With GGA-PBEsol, we obtain for Nb2V2CN3 in Imm2 a conventional cell volume (Z = 2) of 155.2 Å³ and a volume per atom of 9.699 Å³.

Calculations on HfTiSi2 in Pmc21 with PET-OMAD-S (machine-learned potential) yield a conventional cell volume of 125.7 Å³, a number of formula units Z of 2 and a volume per atom of 15.71 Å³.